With r2SCAN meta-GGA, we obtain for CrCo3 [Pmmn] (remark: doubtful) a unit cell volume (Z = 2) of 88.72 Å³ and a volume per atom of 11.09 Å³. With HSE06 hybrid DFT, we obtain for PaSbO5 [C2/c] a unit cell volume of 391.7 Å³, a number of formula units Z of 4 and a volume per atom of 13.99 Å³. With PET-OMAD-S (machine-learned potential), we obtain for ZrNiGe [P4/nmm] a unit cell volume of 92.76 Å³ and a number of atoms in the cell of 6. With r2SCAN+rVV10, we obtain for PmSCl [P21/c] a unit cell volume (Z = 4) of 315.6 Å³. With r2SCAN+U, we obtain for Mn2Ti3SnO12 [C2/m] a unit cell volume of 384.8 Å³, a number of atoms in the cell of 36 and a volume per atom of 10.69 Å³. Calculations on pyrochlore gadolinium titanate with r2SCAN meta-GGA yield a unit cell volume of 1054 Å³ and a number of formula units Z of 8. Calculations on Na4IrO4 [I4/m] with SevenNet-l3i5 (machine-learned potential) yield a unit cell volume (18 atoms) of 253.7 Å³. With DFT (PBEsol), we obtain for Ag2CdHfSe2Te2 [Fmm2] a unit cell volume of 943.1 Å³, a number of formula units Z of 4 and a volume per atom of 29.47 Å³. With MACE-MPA-0 (machine-learned potential), we obtain for AgSbO2 [C2/c] (remark: doubtful: it relaxed to a cell whose proportions differ from the given one's by over 8%) a unit cell volume (16 atoms) of 303.6 Å³. With DFT (PBE), we obtain for barium monofluoride [Fm-3m] a unit cell volume (Z = 4) of 190.3 Å³. With r2SCAN meta-GGA, we obtain for Zr2VAg [P4/mmm] a unit cell volume of 78.40 Å³ and a number of atoms in the cell of 4. Calculations on La2N [P-3m1] with r2SCAN meta-GGA yield a unit cell volume of 79.51 Å³ and a number of formula units Z of 1. Calculations on Mn2CoNi [I-4m2] with r2SCAN meta-GGA (remark: doubtful: it relaxed to a cell whose proportions differ from the given one's by over 8%) yield a unit cell volume of 99.33 Å³ and a number of formula units Z of 2. With PET-MAD-S 1.6 (machine-learned potential), we obtain for kesterite CZGeS a unit cell volume of 297.0 Å³, a number of atoms in the cell of 16 and a volume per atom of 18.56 Å³. Calculations on SrNiAl9 [P63/mmc] with r2SCAN meta-GGA yield a unit cell volume (Z = 2) of 396.2 Å³. With DFT (PBEsol), we obtain for PtCuAl4 [Cmmm] a unit cell volume of 200.2 Å³ and a number of formula units Z of 2. Calculations on GaAl3P3As [Pm] with PET-OMAD-S (machine-learned potential) yield a unit cell volume of 167.8 Å³ and a number of atoms in the cell of 8. With r2SCAN meta-GGA, we obtain for Pb2HgSe2Te [Cm] a unit cell volume (Z = 2) of 374.5 Å³ and a volume per atom of 31.21 Å³. With CHGNet 0.3.0 (machine-learned potential), we obtain for AlBAs2 [R3m] a unit cell volume (hexagonal axes, Z = 6) of 433.3 Å³. With DFT (PBEsol), we obtain for C15 CaPd2 a unit cell volume of 440.3 Å³, a number of formula units Z of 8 and a volume per atom of 18.34 Å³. With optB88-vdW, we obtain for rock-salt gallium monotelluride [Fm-3m] a unit cell volume of 215.4 Å³ and a number of atoms in the cell of 8. Calculations on α-ThSi2-type lanthanum digermanide with r2SCAN meta-GGA yield a unit cell volume of 289.6 Å³, a number of atoms in the cell of 12 and a volume per atom of 24.13 Å³. With HSE06+D3, we obtain for BaBiS2F [P4/nmm] a unit cell volume of 236.6 Å³, a number of formula units Z of 2 and a volume per atom of 23.66 Å³. With r2SCAN+rVV10, we obtain for SrLaSn2As3 [R3m] a unit cell volume (hexagonal axes) of 591.8 Å³, a number of formula units Z of 3 and a volume per atom of 28.18 Å³. Calculations on HfNb4N5 [Immm] with DFT (PBEsol) yield a unit cell volume (20 atoms) of 213.7 Å³. Calculations on RhPt2Sn4 [R-3m] with DFT (PBEsol) yield a unit cell volume (hexagonal axes) of 433.1 Å³ and a number of formula units Z of 3. With DFT-LDA, we obtain for Nb3Ge5As [C2] a unit cell volume of 284.9 Å³ and a number of formula units Z of 2. Calculations on trigonal barium silicide [P-3m1] with PET-OMat-S (machine-learned potential) yield a unit cell volume (Z = 1) of 77.22 Å³. Calculations on Ti3Au [P4/mmm] with EAM (force field) (remark: doubtful: it relaxed to a cell whose proportions differ from the given one's by over 8%) yield a unit cell volume (4 atoms) of 71.96 Å³ and a volume per atom of 17.99 Å³. Calculations on LiTlCl4 [C2/m] with r2SCAN+rVV10 yield a unit cell volume (Z = 2) of 285.5 Å³. With RPBE, we obtain for Co2TiSi [Fm-3m] a unit cell volume of 194.4 Å³ and a number of formula units Z of 4. With PBEsol+D3, we obtain for sodium nitrite [Imm2] a unit cell volume (Z = 2) of 103.0 Å³ and a volume per atom of 12.88 Å³.